Simulation summary

According to r²SCAN + SOC, mobile electrons in monoclinic SnCuYS₃ (space group P2₁/m, monoclinic) has a thermopower S with 1e+18 carriers/cm³ at 600 K of -634 μV K⁻¹, a thermopower S with 1e+19 carriers/cm³ at 600 K of -436 μV K⁻¹, a thermopower S with 1e+20 carriers/cm³ at 600 K of -246 μV K⁻¹ and a thermopower S with 1e+21 carriers/cm³ at 600 K of -86 μV K⁻¹.